When trigonal AgSnGaF6 in P312 (P = 5 GPa) is calculated with PBEsol, the lowest optical phonon at the zone centre (negative if imaginary) is -76.59 cm⁻¹, the mean electronic relative permittivity is 3.319, the long-wavelength refractive index (mean over directions) is 1.822 and the birefringence (extraordinary less ordinary index) is -0.033.

When trigonal Mg2PbHgTe4 in P3m1 is calculated with TASK (remark: doubtful), the hole mass (harmonic mean over directions) is 0.950 m_e.

We ran r²SCAN+rVV10 on monoclinic MgSbO2Br in P2_1/m and found that its mean electron effective mass is 1.20 electron masses.

When cubic Mg2Ni21P6 in Fm-3m is calculated with r2SCAN, the states at the Fermi level per eV per atom of its element (Ni 3d) is 0.48 and the states at the Fermi level per eV per atom of its element (P 3p) is 0.16.